Computed values

HSE predicts that orthorhombic TlAuSe [Cmcm, #63] has a cell volume of 368.4 Å³ and a number of atoms in the cell of 12.
BEEF-vdW predicts that Ca6SnSiNF [F-43m] has a cell volume of 929.9 Å³, a number of atoms in the cell of 40 and a volume per atom of 23.25 Å³.
r²SCAN gives monoclinic Cs<sub>2</sub>ThSnS<sub>4</sub> [P2/m, #10] a cell volume (8 atoms) of 254.1 Å³.
r²SCAN predicts that tetragonal Li<sub>2</sub>MnAgP<sub>2</sub> [P4/nmm, #129] has a cell volume (12 atoms) of 204.0 Å³.
r²SCAN gives monoclinic Ba<sub>2</sub>HgAsSb [P2<sub>1</sub>/m, #11] a cell volume of 371.4 Å³ and a number of formula units Z of 2.
mBEEF gives rhombohedral Y<sub>2</sub>SbTe [R3m, #160] a cell volume (hexagonal axes) of 359.1 Å³, a number of formula units Z of 3 and a volume per atom of 29.92 Å³.
r²SCAN predicts that monoclinic Sr<sub>4</sub>MnRh<sub>4</sub>Cu [P2/m, #10] has a cell volume (Z = 1) of 290.6 Å³.
r²SCAN+rVV10 gives CuTa3S6 [P6322] a cell volume of 349.8 Å³, a number of atoms in the cell of 20 and a volume per atom of 17.49 Å³.
r²SCAN+rVV10 gives Hg3TiS2Cl6 [P-3m1] a cell volume (Z = 1) of 316.7 Å³.
r²SCAN+rVV10 predicts that Pb2Mo2NO5 [P4/mmm] has a cell volume of 126.0 Å³ and a number of atoms in the cell of 10.
r²SCAN+SOC gives tetragonal NbAu [P4/mmm, #123] a cell volume of 34.62 Å³ and a number of atoms in the cell of 2.
PET-OMat-S (machine-learned potential) predicts that CrFePt2Ni4 [Pmmm] has a cell volume (Z = 1) of 99.53 Å³.
PET-OMat-S (machine-learned potential) predicts that orthorhombic TaV<sub>2</sub>Ni [Ama2, #40] has a cell volume (16 atoms) of 223.5 Å³ and a volume per atom of 13.97 Å³.
SevenNet-0 (machine-learned potential) gives InB3N4 [Cm] a cell volume (Z = 2) of 174.0 Å³.
GGA-PBEsol gives hexagonal Fe<sub>3</sub>AlTe<sub>2</sub> [P6<sub>3</sub>/mmc, #194] a cell volume (Z = 2) of 223.6 Å³.
GGA-PBEsol gives Fe2CoSn3 [Cmmm] a cell volume (12 atoms) of 201.4 Å³.